Formula & Space group & Theory & Result \\
\hline
TiAg$_3$F$_8$ & C222 & DFT-r2SCAN & convex hull distance ΔE$_{hull}$ 73 meV per atom; cohesive energy per atom 3.90 eV atom⁻¹; total density of states (TDOS) at E$_F$ 0.40 per eV per atom; γ$_{bare}$ 11.3 mJ/(mol K²); density 4.21 g cm⁻³ \\
Sn$_2$AuRh & P-3m1 & DFT-r2SCAN & convex hull distance ΔE$_{hull}$ 0.0 meV per atom; cohesive energy per atom 4.18 eV atom⁻¹; total density of states (TDOS) at E$_F$ 0.40 per eV per atom; γ$_{bare}$ 3.76 mJ/(mol K²); density 10.8 g cm⁻³; formation enthalpy with spin-orbit coupling -0.340 eV atom⁻¹ \\
Ti$_4$CeSr$_3$O$_{12}$ & Pm & r2SCAN+U & convex hull distance ΔE$_{hull}$ 0.0 meV per atom; total density of states (TDOS) at E$_F$ 0.15 per eV per atom; γ$_{bare}$ 7.2 mJ/(mol K²); density 5.45 g cm⁻³ \\
AuRhLa$_2$ & R-3m & DFT-r2SCAN & convex hull distance ΔE$_{hull}$ 40 meV per atom; cohesive energy per atom 5.00 eV atom⁻¹; total density of states (TDOS) at E$_F$ 0.49 per eV per atom; γ$_{bare}$ 4.64 mJ/(mol K²); density 8.67 g cm⁻³; formation enthalpy with spin-orbit coupling -0.811 eV atom⁻¹ \\
Sn$_2$Au$_3$Pd$_2$ & C2/m & DFT-r2SCAN & convex hull distance ΔE$_{hull}$ 64 meV per atom; cohesive energy per atom 3.79 eV atom⁻¹; total density of states (TDOS) at E$_F$ 0.26 per eV per atom; γ$_{bare}$ 4.27 mJ/(mol K²); density 13.5 g cm⁻³; formation enthalpy with spin-orbit coupling -0.217 eV atom⁻¹ \\
Cu$_3$Rh$_4$Ge & I4/mmm & DFT-r2SCAN & convex hull distance ΔE$_{hull}$ 61 meV per atom; cohesive energy per atom 4.80 eV atom⁻¹; total density of states (TDOS) at E$_F$ 0.97 per eV per atom; γ$_{bare}$ 18.24 mJ/(mol K²); density 10.85 g cm⁻³ \\
Al$_4$InPt$_3$Sr$_2$ & P-4m2 & DFT-r2SCAN & convex hull distance ΔE$_{hull}$ 93 meV per atom; cohesive energy per atom 4.61 eV atom⁻¹; total density of states (TDOS) at E$_F$ 0.52 per eV per atom; γ$_{bare}$ 12.2 mJ/(mol K²); density 7.91 g cm⁻³; formation enthalpy with spin-orbit coupling -0.857 eV atom⁻¹ \\
Au$_2$PdCa$_5$ & Pbam & DFT-r2SCAN & convex hull distance ΔE$_{hull}$ 26 meV per atom; cohesive energy per atom 3.32 eV atom⁻¹; total density of states (TDOS) at E$_F$ 0.51 per eV per atom; γ$_{bare}$ 9.68 mJ/(mol K²); density 5.26 g cm⁻³; formation enthalpy with spin-orbit coupling -0.652 eV atom⁻¹ \\
Ca$_6$SiBi$_2$ & P-62m & r2SCAN+rVV10 & convex hull distance ΔE$_{hull}$ 57 meV per atom; cohesive energy per atom 3.33 eV atom⁻¹; total density of states (TDOS) at E$_F$ 0.55 per eV per atom; γ$_{bare}$ 11.70 mJ/(mol K²); density 4.12 g cm⁻³; formation enthalpy with spin-orbit coupling -0.738 eV atom⁻¹ \\
Cu$_2$Pt & I4$_1$/amd & DFT-r2SCAN & convex hull distance ΔE$_{hull}$ 8 meV per atom; cohesive energy per atom 4.65 eV atom⁻¹; total density of states (TDOS) at E$_F$ 0.50 per eV per atom; γ$_{bare}$ 3.51 mJ/(mol K²); density 13.88 g cm⁻³; formation enthalpy with spin-orbit coupling -0.148 eV atom⁻¹ \\
Pt$_2$NbMg & P4/mmm & DFT-r2SCAN & convex hull distance ΔE$_{hull}$ 2 meV per atom; cohesive energy per atom 5.68 eV atom⁻¹; total density of states (TDOS) at E$_F$ 0.32 per eV per atom; γ$_{bare}$ 3.08 mJ/(mol K²); density 13.31 g cm⁻³; formation enthalpy with spin-orbit coupling -0.788 eV atom⁻¹ \\
Pt$_4$Ni$_3$Fe$_4$ & Immm & DFT-r2SCAN & convex hull distance ΔE$_{hull}$ 67 meV per atom; cohesive energy per atom 5.25 eV atom⁻¹; total density of states (TDOS) at E$_F$ 0.66 per eV per atom; γ$_{bare}$ 17.1 mJ/(mol K²); density 13.67 g cm⁻³; formation enthalpy with spin-orbit coupling -0.212 eV atom⁻¹ \\
BiAgPt$_4$ & F-43m & DFT-r2SCAN & convex hull distance ΔE$_{hull}$ 70 meV per atom; cohesive energy per atom 4.70 eV atom⁻¹; total density of states (TDOS) at E$_F$ 0.75 per eV per atom; γ$_{bare}$ 10.56 mJ/(mol K²); density 16.73 g cm⁻³ \\
AlAuPdSc & F-43m & DFT-r2SCAN & convex hull distance ΔE$_{hull}$ 60 meV per atom; cohesive energy per atom 4.63 eV atom⁻¹; total density of states (TDOS) at E$_F$ 0.46 per eV per atom; γ$_{bare}$ 4.28 mJ/(mol K²); density 9.31 g cm⁻³; formation enthalpy with spin-orbit coupling -0.856 eV atom⁻¹ \\
Rh$_4$ZrHfMg$_2$ & P4/mmm & DFT-r2SCAN & convex hull distance ΔE$_{hull}$ 1 meV per atom; cohesive energy per atom 5.53 eV atom⁻¹; total density of states (TDOS) at E$_F$ 0.22 per eV per atom; γ$_{bare}$ 4.08 mJ/(mol K²); density 9.48 g cm⁻³; formation enthalpy with spin-orbit coupling -0.878 eV atom⁻¹ \\
AlCuPd$_4$ & Cmmm & DFT-r2SCAN & convex hull distance ΔE$_{hull}$ 0.0 meV per atom; cohesive energy per atom 4.48 eV atom⁻¹; total density of states (TDOS) at E$_F$ 0.32 per eV per atom; γ$_{bare}$ 4.56 mJ/(mol K²); density 10.2 g cm⁻³ \\
Cr$_4$P$_7$O$_{24}$ & P-1 & r2SCAN+U & convex hull distance ΔE$_{hull}$ 13 meV per atom; total density of states (TDOS) at E$_F$ 0.17 per eV per atom; γ$_{bare}$ 13.7 mJ/(mol K²); density 3.16 g cm⁻³ \\
Ba2PdGa5 & Cmcm & DFT-r2SCAN & convex hull distance ΔE$_{hull}$ 81 meV per atom; cohesive energy per atom 3.32 eV atom⁻¹; total density of states (TDOS) at E$_F$ 0.31 per eV per atom; γ$_{bare}$ 5.84 mJ/(mol K²); density 6.37 g cm⁻³ \\
YbIrGe & Pnma & DFT-r2SCAN & convex hull distance ΔE$_{hull}$ 0.0 meV per atom; cohesive energy per atom 5.22 eV atom⁻¹; total density of states (TDOS) at E$_F$ 1.57 per eV per atom; γ$_{bare}$ 11.13 mJ/(mol K²); density 13.21 g cm⁻³; formation enthalpy with spin-orbit coupling -0.895 eV atom⁻¹ \\
BaNiAl9 & P63/mmc & DFT-r2SCAN & convex hull distance ΔE$_{hull}$ 16 meV per atom; cohesive energy per atom 3.81 eV atom⁻¹; total density of states (TDOS) at E$_F$ 0.32 per eV per atom; γ$_{bare}$ 8.2 mJ/(mol K²); density 3.59 g cm⁻³ \\
BaCa & P4/nmm & DFT-r2SCAN & convex hull distance ΔE$_{hull}$ 21 meV per atom; cohesive energy per atom 2.04 eV atom⁻¹; total density of states (TDOS) at E$_F$ 0.73 per eV per atom; γ$_{bare}$ 3.46 mJ/(mol K²); density 2.68 g cm⁻³ \\
Y2Ir4InSn3 & P-4m2 & DFT-r2SCAN & convex hull distance ΔE$_{hull}$ 116 meV per atom; cohesive energy per atom 5.45 eV atom⁻¹; total density of states (TDOS) at E$_F$ 0.62 per eV per atom; γ$_{bare}$ 14.6 mJ/(mol K²); density 11.24 g cm⁻³; formation enthalpy with spin-orbit coupling -0.543 eV atom⁻¹ \\
Bi$_2$Pt$_5$ & C2/c & DFT-r2SCAN & convex hull distance ΔE$_{hull}$ 59 meV per atom; cohesive energy per atom 4.81 eV atom⁻¹; total density of states (TDOS) at E$_F$ 0.55 per eV per atom; γ$_{bare}$ 8.96 mJ/(mol K²); density 16.74 g cm⁻³; formation enthalpy with spin-orbit coupling -0.009 eV atom⁻¹ \\
Sr2RhAu & P21/m & DFT-r2SCAN & convex hull distance ΔE$_{hull}$ 36 meV per atom; cohesive energy per atom 3.61 eV atom⁻¹; total density of states (TDOS) at E$_F$ 0.29 per eV per atom; γ$_{bare}$ 2.72 mJ/(mol K²); density 7.20 g cm⁻³; formation enthalpy with spin-orbit coupling -0.503 eV atom⁻¹ \\